Computed values

Crystal	Symmetry	Theory	Lattice vibrational entropy at 50 K [J/(mol K)]	Lattice vibrational entropy at 100 K [J/(mol K)]	Lattice vibrational entropy at 200 K [J/(mol K)]	Lattice vibrational entropy at 298 K [J/(mol K)]	Lattice vibrational entropy at 600 K [J/(mol K)]	Lattice vibrational entropy at 1000 K [J/(mol K)]	experiment
CuPSe	Pnma	r²SCAN	10.2	31.5	68.4	94.5	144.3	182.1	-
hexagonal zirconium disulfide (ZrS2)	P6_3mc	r2SCAN+rVV10	7.2	24.0	57.9	83.4	132.9	170.4	ZrS2 (P-3m1): standard entropy = 18.7 cal/(mol K) (298 K)
tetragonal LuBi2O4I	P4/mmm	r²SCAN	32.8	87.2	173.6	237.6	366.4	465.6	-
wurtzite-stannite copper cadmium tin sulfide (Cu2CdSnS4)	-	r²SCAN	38.4	100.0	200.0	270.4	403.2	504.0	-
full-Heusler Ni2ZrIn	-	r²SCAN	15.6	52.4	109.6	146.8	214.8	265.6	-
monoclinic Ga4SnS7	Pc	r²SCAN	46	125	262	362	560	710	-